Computed values

- rock-salt SrSe in Fm-3m: PET-OMat-S (machine-learned potential) mean lattice thermal conductivity at 300 K 12.18 W/(m K), mean lattice thermal conductivity at 300 K with a single isotope of each element 12.89 W/(m K)